Simulation summary

## Sb2Se2S (space group R3m), holes
r²SCAN + spin-orbit coupling results
remark: The undoped crystal's own electrons and holes change the coefficient by 10 μV/K or more up to 10¹⁸ per cm³ at 600 K and up to 10¹⁹ at 900 K, and the second set's often at heavier doping and lower temperature too. Those values hang on the gap, and on giving electrons and holes the same relaxation time. r2SCAN usually makes a gap too narrow. HSE06 gives these bands a gap of 0.55 eV
maximum power factor divided by relaxation time at room temperature: 26 ×10¹⁰ W/(m K² s)
maximum power factor divided by relaxation time at 600 K: 61 ×10¹⁰ W/(m K² s)
maximum power factor divided by relaxation time at 900 K: 89 ×10¹⁰ W/(m K² s)

## KSb4F13 (space group I4/m, #87), p-type transport
r²SCAN + spin-orbit coupling results
remark: The holes are so heavy that they may hop rather than move in bands, which the calculation assumes
maximum power factor divided by relaxation time at room temperature: 6.8 ×10¹⁰ W/(m K² s)
maximum power factor divided by relaxation time at 600 K: 9.7 ×10¹⁰ W/(m K² s)
maximum power factor divided by relaxation time at 900 K: 11 ×10¹⁰ W/(m K² s)

## SrGa2Sb2O7 (space group R32), holes
HSE06 + spin-orbit coupling results
maximum PF/τ at room temperature with a Seebeck coefficient of at least 100 μV/K in magnitude: 6.1 ×10¹⁰ W/(m K² s)

## Ca11Al14O32 (space group C2), electrons
r²SCAN + spin-orbit coupling results
maximum power factor divided by relaxation time at room temperature: 3.0 ×10¹⁰ W/(m K² s)
maximum power factor divided by relaxation time at 600 K: 8.4 ×10¹⁰ W/(m K² s)
maximum power factor divided by relaxation time at 900 K: 15 ×10¹⁰ W/(m K² s)

## BaInAlF6 (space group P3m1), holes
HSE06 + spin-orbit coupling results
maximum power factor divided by relaxation time at room temperature: 20 ×10¹⁰ W/(m K² s)
maximum power factor divided by relaxation time at 600 K: 42 ×10¹⁰ W/(m K² s)
maximum power factor divided by relaxation time at 900 K: 53 ×10¹⁰ W/(m K² s)

## Gd2S3-type scandium(III) oxide, mobile electrons
r²SCAN + spin-orbit coupling results
maximum power factor divided by relaxation time at room temperature: 3.8 ×10¹⁰ W/(m K² s)
maximum power factor divided by relaxation time at 600 K: 10 ×10¹⁰ W/(m K² s)
maximum power factor divided by relaxation time at 900 K: 18 ×10¹⁰ W/(m K² s)

## PbTiP2O8 (space group C2/c, #15), p-type transport
r²SCAN + spin-orbit coupling results
maximum power factor divided by relaxation time at room temperature: 10 ×10¹⁰ W/(m K² s)
maximum power factor divided by relaxation time at 600 K: 14 ×10¹⁰ W/(m K² s)
maximum power factor divided by relaxation time at 900 K: 15 ×10¹⁰ W/(m K² s)

## SrBaO2 (space group P4/mmm, #123), p-type transport
HSE06 + spin-orbit coupling results
maximum PF/τ at room temperature with a Seebeck coefficient of at least 100 μV/K in magnitude: 11 ×10¹⁰ W/(m K² s)

## GaS (gallium(II) sulfide) (space group P-6m2, #187), p-type transport
r²SCAN + spin-orbit coupling results
maximum power factor divided by relaxation time at room temperature: 7.7 ×10¹⁰ W/(m K² s)
maximum power factor divided by relaxation time at 600 K: 17 ×10¹⁰ W/(m K² s)

## PbSe3 (space group P21/m, #11), p-type transport
r²SCAN + spin-orbit coupling results
remark: The undoped crystal's own electrons and holes change the coefficient by 10 μV/K or more up to 10¹⁸ per cm³ at 300 K, up to 10¹⁹ at 600 K and up to 10²⁰ at 900 K, and the second set's often at heavier doping and lower temperature too. Those values hang on the gap, and on giving electrons and holes the same relaxation time. r2SCAN usually makes a gap too narrow. HSE06 gives these bands a gap of 0.39 eV
maximum power factor divided by relaxation time at room temperature: 26 ×10¹⁰ W/(m K² s)
maximum power factor divided by relaxation time at 600 K: 54 ×10¹⁰ W/(m K² s)
maximum power factor divided by relaxation time at 900 K: 73 ×10¹⁰ W/(m K² s)

## Li2Ti6O13 (lithium hexatitanate) (space group C2/m, #12), p-type transport
r²SCAN + spin-orbit coupling results
remark: The holes are so heavy that they may hop rather than move in bands, which the calculation assumes
maximum power factor divided by relaxation time at room temperature: 8.5 ×10¹⁰ W/(m K² s)
maximum power factor divided by relaxation time at 600 K: 10 ×10¹⁰ W/(m K² s)

## HgAg2SiSe4 (space group I-42m, #121), mobile electrons
HSE06 + spin-orbit coupling results
maximum power factor divided by relaxation time at room temperature: 1.4 ×10¹⁰ W/(m K² s)
maximum power factor divided by relaxation time at 600 K: 3.9 ×10¹⁰ W/(m K² s)
maximum power factor divided by relaxation time at 900 K: 11 ×10¹⁰ W/(m K² s)

## fibrous red phosphorus (P), mobile electrons
HSE06 + spin-orbit coupling results
maximum power factor divided by relaxation time at room temperature: 14 ×10¹⁰ W/(m K² s)
maximum power factor divided by relaxation time at 600 K: 20 ×10¹⁰ W/(m K² s)
maximum power factor divided by relaxation time at 900 K: 22 ×10¹⁰ W/(m K² s)

## Rb2Bi2(SeO3)3F2 (space group Cm), electrons
HSE06 + spin-orbit coupling results
maximum power factor divided by relaxation time at room temperature: 3.6 ×10¹⁰ W/(m K² s)
maximum power factor divided by relaxation time at 600 K: 9.6 ×10¹⁰ W/(m K² s)
maximum power factor divided by relaxation time at 900 K: 14 ×10¹⁰ W/(m K² s)

## CuMgLaP2 (space group P3m1, #156), p-type transport
HSE06 + spin-orbit coupling results
maximum PF/τ at room temperature with a Seebeck coefficient of at least 100 μV/K in magnitude: 7.0 ×10¹⁰ W/(m K² s)
maximum PF/τ at 600 K with a Seebeck coefficient of at least 100 μV/K in magnitude: 28 ×10¹⁰ W/(m K² s)

## beta-hafnium oxide phosphate, mobile electrons
r²SCAN + spin-orbit coupling results
maximum power factor divided by relaxation time at room temperature: 18 ×10¹⁰ W/(m K² s)
maximum power factor divided by relaxation time at 600 K: 26 ×10¹⁰ W/(m K² s)
maximum power factor divided by relaxation time at 900 K: 24 ×10¹⁰ W/(m K² s)

## Ca3Sr3As4P2 (space group P-62m, #189), mobile electrons
HSE06 + spin-orbit coupling results
maximum power factor divided by relaxation time at room temperature: 11 ×10¹⁰ W/(m K² s)
maximum power factor divided by relaxation time at 600 K: 38 ×10¹⁰ W/(m K² s)
maximum power factor divided by relaxation time at 900 K: 73 ×10¹⁰ W/(m K² s)

## MoCa3O6 (space group P21/c, #14), p-type transport
HSE06 + spin-orbit coupling results
remark: The holes are so heavy that they may hop rather than move in bands, which the calculation assumes
maximum power factor divided by relaxation time at room temperature: 17 ×10¹⁰ W/(m K² s)
maximum power factor divided by relaxation time at 600 K: 19 ×10¹⁰ W/(m K² s)
maximum power factor divided by relaxation time at 900 K: 19 ×10¹⁰ W/(m K² s)

## Ba4AgSb3O12 (space group Im-3m), electrons
HSE06 + spin-orbit coupling results
maximum power factor divided by relaxation time at room temperature: 2.2 ×10¹⁰ W/(m K² s)
maximum power factor divided by relaxation time at 600 K: 6.0 ×10¹⁰ W/(m K² s)
maximum power factor divided by relaxation time at 900 K: 11 ×10¹⁰ W/(m K² s)

## Ga3AlO6 (space group R-3), holes
r²SCAN + spin-orbit coupling results
maximum power factor divided by relaxation time at room temperature: 24 ×10¹⁰ W/(m K² s)

## YKHP3O10 (space group P-1, #2), mobile electrons
HSE06 + spin-orbit coupling results
maximum power factor divided by relaxation time at room temperature: 3.0 ×10¹⁰ W/(m K² s)
maximum power factor divided by relaxation time at 600 K: 8.3 ×10¹⁰ W/(m K² s)
maximum power factor divided by relaxation time at 900 K: 15 ×10¹⁰ W/(m K² s)

## Zn4SeS3 (space group P-43m, #215), p-type transport
r²SCAN + spin-orbit coupling results
maximum power factor divided by relaxation time at room temperature: 13 ×10¹⁰ W/(m K² s)
maximum power factor divided by relaxation time at 600 K: 44 ×10¹⁰ W/(m K² s)
maximum power factor divided by relaxation time at 900 K: 80 ×10¹⁰ W/(m K² s)

## SnBa2SbP (space group P21/m, #11), mobile electrons
HSE06 + spin-orbit coupling results
maximum power factor divided by relaxation time at room temperature: 2.9 ×10¹⁰ W/(m K² s)
maximum power factor divided by relaxation time at 600 K: 12 ×10¹⁰ W/(m K² s)
maximum power factor divided by relaxation time at 900 K: 26 ×10¹⁰ W/(m K² s)

## AuLa2P2O (space group C2/m, #12), mobile electrons
HSE06 + spin-orbit coupling results
maximum power factor divided by relaxation time at room temperature: 12 ×10¹⁰ W/(m K² s)
maximum power factor divided by relaxation time at 600 K: 30 ×10¹⁰ W/(m K² s)
maximum power factor divided by relaxation time at 900 K: 42 ×10¹⁰ W/(m K² s)